DFT results

r²SCAN predicts that rhombohedral BiAlO3 has a total spin moment per formula unit of 0.00 μB.
GGA-PBEsol predicts that L10 CoNi has a total magnetic moment per formula unit of 2.27 μB.
r2SCAN+U gives cubic Ra2CePtO6 (Fm-3m) a magnetic moment per formula unit of 0.00 μB.
r2SCAN+rVV10 predicts that orthorhombic NaLiI2 (Pna2_1) has a net magnetic moment of 0.00 μB per formula unit.
r2SCAN+rVV10 predicts that monoclinic Sr2Bi2O2S3 (C2/m) has a net magnetic moment per f.u. of 0.00 μ_B.
r2SCAN+rVV10 predicts that tetragonal BaHgIn2Te4 (P4/nbm) has a total spin moment per formula unit of 0.00 μB.
EV93 predicts that tetragonal NiTa2O6 (P4_2/mnm) (remark: other calculations of this phase find no net moment) has a net magnetic moment of 2.00 μB/formula unit.
r²SCAN predicts that rock salt LaSb (Fm-3m) has a magnetic moment per formula unit of 0.00 μB.